When Bi2SiO5 (space group Cmc2_1, orthorhombic) (-3% [100] uniaxial strain, lateral dimensions fixed) is calculated with DFT (LDA), the theoretical E_gap is 2.49 eV.
We ran hybrid DFT (HSE06) on PdPtTe3 (space group R-3m, rhombohedral) and found that its theoretical E_gap is 0.00 eV.
When Ca2MgRhO6 (space group R-3, rhombohedral) (under biaxial strain of -1.2% in the (0001) plane) is calculated with hybrid DFT (HSE06) (remark: not the ground state), the theoretical E_gap is 0.93 eV.
When BaV2SiO8 (space group C2/m) is calculated with DFT (r2SCAN), the theoretical E_gap is 3.41 eV.
When BaInAs (space group Pnma, orthorhombic) is calculated with hybrid DFT (HSE06), the theoretical E_gap is 0.00 eV.
When InAl3N2P2 (space group Cm) (on the lattice of InAl3N2As2) is calculated with DFT-PBEsol, the theoretical E_gap is 0.00 eV.
We ran hybrid DFT (HSE06) on Ga3NP2 (space group Imm2, orthorhombic) and found that its theoretical E_gap is 1.20 eV.
We ran HSEsol on Li10Mg4MoN8 (space group I-4m2, tetragonal) and found that its theoretical E_gap is 3.04 eV.
When InGaS2 (space group R3m, rhombohedral) ([0001] axis strained uniaxially by -1%) is calculated with HSE06+D3(BJ), the theoretical E_gap is 1.88 eV.
When ScZrP (space group Pnma, orthorhombic) is calculated with DFT (r2SCAN), the theoretical E_gap is 0.00 eV.
When CsNp3O9 (space group P6/mmm, hexagonal) is calculated with hybrid DFT (HSE06), the theoretical E_gap is 2.44 eV.
We ran hybrid DFT (HSE06) on BaSnF6 (space group R-3) and found that its theoretical E_gap is 7.83 eV.
We ran DFT (r2SCAN) on CrPt5Ge6 (space group P21/m) and found that its theoretical E_gap is 0.00 eV.
When Na2TlNbSe4 (space group Fmm2, orthorhombic) is calculated with hybrid DFT (HSE06), the theoretical E_gap is 2.17 eV.
When Na2TlIrF8 (space group Cmmm, orthorhombic) is calculated with hybrid DFT (HSE06), the theoretical E_gap is 1.63 eV.
When the HgZn2S2Te(100) surface (space group Imm2, orthorhombic) (thickness t = 4.0 Å) is calculated with hybrid DFT (HSE06), the theoretical E_gap is 2.97 eV.
We ran hybrid DFT (HSE06) on ZnInAlS4 (space group I-4) (+1.5% biaxial strain in the (100) plane) and found that its theoretical E_gap is 3.21 eV.
When Y2PdSi2 (space group P4/mbm) is calculated with DFT (r2SCAN), the theoretical E_gap is 0.00 eV.
When the K2Ni3Se4(010) surface (space group Fddd, orthorhombic) (thickness t = 10.4 Å) is calculated with HISS, the theoretical E_gap is 0.00 eV.
We ran DD-r2SCANH on Cs4SiGeS6 (space group Cm, monoclinic) (pressure: 8 GPa) and found that its theoretical E_gap is 4.55 eV.
We ran hybrid DFT (HSE06) on Mg2TiTa2N6 (space group C2/m, monoclinic) and found that its theoretical E_gap is 1.70 eV.
When Pb2PaZrO8 (space group Cmmm, orthorhombic) is calculated with DFT (r2SCAN), the theoretical E_gap is 0.00 eV.
We ran hybrid DFT (HSE06) on CdIn10GeTe12Se6 (space group P1, triclinic) and found that its theoretical E_gap is 1.14 eV.
When TiMoO4F2 (space group Pm, monoclinic) is calculated with hybrid DFT (HSE06), the theoretical E_gap is 3.58 eV.